Q: What does DFT (r2SCAN) give for nickel zinc aluminum boride (Ni5Zn2AlB2) (#127)?
A: The density of states at the Fermi level is 0.47 per eV per atom.